Simulation summary

We ran r²SCAN+rVV10 on trigonal Sc2TiN3 (space group P-3m1) and found that its unit cell volume is 63.42 Å³, its number of formula units Z is 1 and its volume per atom is 10.57 Å³.